Crystal; Space group; Method; Remark; Unit cell volume [Å³]; Number of formula units Z
Sn2V2CGe3; Pmm2; DFT (r2SCAN); doubtful: it relaxed to a cell whose proportions differ from the given one's by over 8%; 173.9; 1